Simulation summary

When NiCoFeO4 (space group Imma) (at 600 K) is calculated with r2SCAN+U, the lattice thermal conductivity along the a axis within a single 100 nm grain is 11 W m-1 K-1, the intragrain lattice thermal conductivity along b for a grain size of 100 nm is 9.4 W m-1 K-1 and the c-axis κph within one 100 nm crystallite is 9.3 W m-1 K-1.

We ran r²SCAN on tetragonal HfTiSnO6 (space group P42nm) (temp. 300 K) and found that its lattice thermal conductivity along the a axis within a single 100 nm grain is 5.5 W m-1 K-1, its intragrain lattice thermal conductivity along b for a grain size of 100 nm is 5.5 W m-1 K-1 and its c-axis κph within one 100 nm crystallite is 4.8 W m-1 K-1.

We ran r²SCAN on orthorhombic Y2HfO5 (space group Cmcm) (temp. 300 K) and found that its lattice thermal conductivity along the a axis within a single 100 nm grain is 7.4 W m-1 K-1, its intragrain lattice thermal conductivity along b for a grain size of 100 nm is 4.2 W m-1 K-1 and its c-axis κph within one 100 nm crystallite is 6.5 W m-1 K-1.

We ran r²SCAN on orthorhombic Hf2ZrN4 (space group Cmcm) (temp. 300 K) and found that its lattice thermal conductivity along the a axis within a single 100 nm grain is 16 W m-1 K-1, its intragrain lattice thermal conductivity along b for a grain size of 100 nm is 5.8 W m-1 K-1 and its c-axis κph within one 100 nm crystallite is 5.6 W m-1 K-1.

We ran r²SCAN on InB5O8(OH)2 (space group C2) (at 600 K) and found that its lattice thermal conductivity along the a axis within a single 100 nm grain is 5.8 W m-1 K-1, its intragrain lattice thermal conductivity along b for a grain size of 100 nm is 5.8 W m-1 K-1 and its c-axis κph within one 100 nm crystallite is 4.5 W m-1 K-1.

When Fe3(BO3)F3 (space group P63/m) (at 600 K) is calculated with r2SCAN+U, the lattice thermal conductivity along the a axis within a single 100 nm grain is 1.8 W m-1 K-1, the intragrain lattice thermal conductivity along b for a grain size of 100 nm is 1.8 W m-1 K-1 and the c-axis κph within one 100 nm crystallite is 3.0 W m-1 K-1.

When wurtzite GaP (temp. 300 K) is calculated with r²SCAN, the lattice thermal conductivity along the a axis within a single 100 nm grain is 22 W m-1 K-1, the intragrain lattice thermal conductivity along b for a grain size of 100 nm is 22 W m-1 K-1 and the c-axis κph within one 100 nm crystallite is 20 W m-1 K-1.

We ran r²SCAN on monoclinic GdBO3 (space group C2/c) (temp. 600 K) and found that its lattice thermal conductivity along the a axis within a single 100 nm grain is 2.5 W m-1 K-1, its intragrain lattice thermal conductivity along b for a grain size of 100 nm is 2.4 W m-1 K-1 and its c-axis κph within one 100 nm crystallite is 3.0 W m-1 K-1.

We ran r2SCAN+rVV10 on monoclinic RbSn4S8 (space group C2/m) (temp. 600 K) (remark: metallic, and in good metals electrons carry most of the heat; the lattice part leaves out scattering by electrons, so may be too high) and found that its lattice thermal conductivity along the a axis within a single 100 nm grain is 1.4 W m-1 K-1, its intragrain lattice thermal conductivity along b for a grain size of 100 nm is 1.5 W m-1 K-1 and its c-axis κph within one 100 nm crystallite is 0.65 W m-1 K-1.

We ran r²SCAN on monoclinic wolframite-type CuWO4 (temp. 300 K) and found that its lattice thermal conductivity along the a axis within a single 100 nm grain is 4.9 W m-1 K-1, its intragrain lattice thermal conductivity along b for a grain size of 100 nm is 4.5 W m-1 K-1 and its c-axis κph within one 100 nm crystallite is 5.2 W m-1 K-1.

We ran r²SCAN on tetragonal ReAlGe (space group I4mm) (temp. 300 K) and found that its lattice thermal conductivity along the a axis within a single 100 nm grain is 13 W m-1 K-1, its intragrain lattice thermal conductivity along b for a grain size of 100 nm is 13 W m-1 K-1 and its c-axis κph within one 100 nm crystallite is 11 W m-1 K-1.

We ran r²SCAN on rhombohedral MgPdO3 (space group R3c) (temp. 600 K) and found that its lattice thermal conductivity along the a axis within a single 100 nm grain is 9.4 W m-1 K-1, its intragrain lattice thermal conductivity along b for a grain size of 100 nm is 9.4 W m-1 K-1 and its c-axis κph within one 100 nm crystallite is 11 W m-1 K-1.